Calculated properties

Within r2SCAN+U, Mg$_{2}$MnO$_{4}$ (space group Cmmm, #65) is found to have an enthalpy of formation of -2.59 eV/atom. Y5SiS5 (space group C2/m) was studied in r2SCAN, where its enthalpy of formation equals -2.13 eV/atom. Within AM05, CoRhSi$_{2}$Sr$_{2}$ (space group P-4m2, #115) (remark: doubtful: it includes the strain energy of another functional's geometry) is found to have an enthalpy of formation of -0.62 eV/atom. Within SG4, TiRhPtCu (space group Pmmm) is found to have an enthalpy of formation of -0.67 eV/atom.